DFT results

compound & space group & theory & remark & result \\
\hline
BaCaTi$_{2}$O$_{6}$ & Amm2, No. 38 & rigid-ion Morse (force field) & doubtful & volume of the conventional unit cell 242.3 Å³; number of formula units Z 2 \\
Li$_{2}$Sc$_{3}$Cr$_{3}$O$_{6}$(CO$_{3}$)$_{4}$ & P$\bar{1}$, No. 2 & DFT-r2SCAN & - & cell volume V (30 atoms) 308.7 Å³ \\
Cs2PdTe2 & Pmmn & r²SCAN+rVV10 & - & unit cell volume 373.2 Å³; number of formula units Z 2 \\
PtSbS & P2$_{1}$3, No. 198 & DFT-r2SCAN & - & conventional cell volume 243.5 Å³; number of atoms in the cell 12 \\
EuOs$_{2}$P$_{2}$ & I4/mmm, No. 139 & DFT-r2SCAN & - & cell volume V 176.6 Å³; number of formula units Z 2; volume per atom 17.66 Å³ \\
C₅H₉CdClN₂S₃ & #2 & r²SCAN+rVV10 & - & volume of the conventional unit cell 551.5 Å³; number of formula units Z 2 \\
Al$_{5}$P$_{2}$As$_{2}$Sb & Cm, No. 8 & DFT-HSE06 & - & unit cell volume 460.7 Å³; number of formula units Z 2 \\
CsInTe & Cmcm, No. 63 & MS0 & - & conventional cell volume 520.5 Å³; number of formula units Z 4; volume per atom 43.38 Å³ \\
SiGe & P$\bar{6}$m2, No. 187 & GFN1-xTB (tight binding) & - & cell volume V 92.71 Å³; number of formula units Z 2 \\
Mg$_{4}$NiO$_{5}$ & C2/m, No. 12 & rigid-ion Morse (force field) & - & volume of the conventional unit cell 189.2 Å³; number of atoms in the cell 20 \\
ZrIrPdGa & I-4m2 & DFT-r2SCAN & - & unit cell volume 127.9 Å³; number of atoms in the cell 8 \\
CdZnSeS & R3m, No. 160 & DFT-r2SCAN & - & cell volume V (hexagonal axes) 287.5 Å³; number of formula units Z 3 \\
CaS$_{2}$ & Immm, No. 71 & WC & - & conventional cell volume (6 atoms) 136.6 Å³ \\
ordered Rb$_{0.75}$Li$_{0.25}$I & Pm$\bar{3}$m, No. 221 & rev-vdW-DF2 & - & volume of the conventional unit cell 364.8 Å³; number of atoms in the cell 8 \\
Zr3Ir4Si4 & Immm & DFT (LDA) & - & unit cell volume (22 atoms) 336.6 Å³ \\
B2 UAs & - & DFT-r2SCAN & - & unit-cell volume 44.35 Å³; number of formula units Z 1 \\
NaBaBi & F$\bar{4}$3m, No. 216 & DFT-PBE & - & cell volume V (Z = 4) 525.0 Å³; volume per atom 43.75 Å³ \\
Sr$_{6}$Ru$_{5}$O$_{18}$ & R$\bar{3}$, No. 148 & DFT-r2SCAN & - & unit cell volume (hexagonal axes, Z = 3) 1087 Å³ \\
ZrTaOs & Imma, No. 74 & DFT-r2SCAN & - & cell volume V 221.0 Å³; number of formula units Z 4; volume per atom 18.42 Å³ \\
TiTe$_{2}$ & P6$_{3}$/mmc, No. 194 & rev-vdW-DF2 & - & unit cell volume 164.7 Å³; number of atoms in the cell 6; volume per atom 27.45 Å³ \\
Mg$_{2}$TiB$_{6}$ & P6/mmm, No. 191 & DFT-r2SCAN & - & unit cell volume 165.6 Å³; number of atoms in the cell 18 \\
CuIn$_{2}$AsS$_{2}$ & I$\bar{4}$m2, No. 119 & DFT-r2SCAN & - & volume of the conventional unit cell (12 atoms) 282.6 Å³ \\
SrAu$_{5}$ & P6/mmm, No. 191 & DFT-r2SCAN & - & cell volume V 128.4 Å³; number of atoms in the cell 6 \\
Li$_{2}$ZnF$_{4}$ & P4$_{1}$22, No. 91 & DFT-r2SCAN & - & cell volume (28 atoms) 287.0 Å³ \\